- V3OF11 (space group P1): r²SCAN+U+rVV10 enthalpy of formation -2.88 eV atom⁻¹
- SrCu2Al5 (space group Immm): r²SCAN absorptive part of the interband relative permittivity at 3 eV 21, absorptive part of the interband relative permittivity at 5 eV 4.1
- fct FePt, isolated Nb impurity: r²SCAN (remark: it replaces Fe) enthalpy of solution at saturation 0.13 eV, volume change ΔV 4.6 Å³ per solute atom, μ_solute -0.5 Bohr magnetons
- Ti2Ni-type Hf2Ni: r²SCAN enthalpy of formation -0.29 eV atom⁻¹